Calculated properties

AgCd2GaTe4 (#121) was studied in r²SCAN+rVV10 and r²SCAN (remark: signs depend on the cell's orientation), where its piezoelectric charge constant (d14) equals -5.3 pC/N and its piezoelectric charge constant (d36) equals -0.9 pC/N.
Within r2SCAN, Al4CaCu3O12 (#204) is found to have a magnetic moment of 0.05 μB per atom.